First-principles data

r2SCAN predicts that Au1 Si1 Y1 (10-10) (P63/mmc) (top layer Au (out of AuSi), then Si (out of AuSi) and 2 Y) has an electron work function of 4.11 eV.
r2SCAN gives Fe1 Ga1 Mn1 (101) (Pnma) (top layer Ga, then Mn) an electron work function of 4.23 eV.
PBEsol predicts that Cu1 In1 Mg1 Pt1 (110) (F-43m) (11.2 Å thick layer) has an electron work function of 4.23 eV.
r²SCAN+SOC gives Ir2 Ni1 (001) (Pnma) (3.9 Å thick layer) an electron work function of 4.63 eV.